Crystal & Method & Remark & Calculated Tauc optical gap [eV] & Refractive index at 633 nm \\
\hline
a-Hf0.51La0.37Zr0.12OxNy (N/(N+O) = 0.46) & r2SCAN with HSE06's shift & a learned potential made the glass & 3.122 & 2.419 \\
a-Si0.51Al0.49OxNy (N/(N+O) = 0.47) & r2SCAN with HSE06's shift & a learned potential made the glass & 5.332 & 1.818 \\
amorphous Hf60Si29Al11 oxynitride with 38% N & r2SCAN with HSE06's shift & a learned potential made the glass & 4.025 & 2.139 \\
a-Nb2O5-SiO2 (43.9 mol% Nb2O5, balance SiO2) & r2SCAN with HSE06's shift & a learned potential made the glass & 4.468 & 1.859 \\
a-TiO2-BaO (28 mol% BaO, balance TiO2) & r2SCAN with HSE06's shift & a learned potential made the glass & 4.309 & 2.154 \\
amorphous Al2O3-doped SnO2 (18.3 mol% Al2O3) & r2SCAN with HSE06's shift & a learned potential made the glass & 2.723 & 1.979 \\
a-Si0.94Zr0.06OxNy (N/(N+O) = 0.93) & r2SCAN with HSE06's shift & a learned potential made the glass & 3.579 & 2.064 \\
a-La0.91Zr0.09O1.545 & r2SCAN with HSE06's shift & a learned potential made the glass & 5.05 & 2.089 \\
a-Al2O3-SiO2-MgO (35 mol% SiO2 and 25.2 mol% MgO, balance Al2O3) & r2SCAN with HSE06's shift & a learned potential made the glass & 5.745 & 1.620 \\